compound & symmetry & theory & result \\
\hline
GaS & R3m, rhombohedral & PET-MAD-S 1.6+D3(BJ) (machine-learned potential) & cell volume V (hexagonal axes) 256.1 Å³; number of atoms in the cell 12; volume per atom 21.35 Å³ \\
Ru3GeSi2 & Pmma & DFT-r2SCAN & unit cell volume (Z = 2) 153.6 Å³; volume per atom 12.80 Å³ \\
ZnGa2Se4 & P-42m & DFT-HSE06 & volume of the conventional unit cell (7 atoms) 169.9 Å³ \\
SnC & R$\bar{3}$m, rhombohedral & DFT-PBEsol & unit-cell volume (hexagonal axes, 12 atoms) 196.3 Å³ \\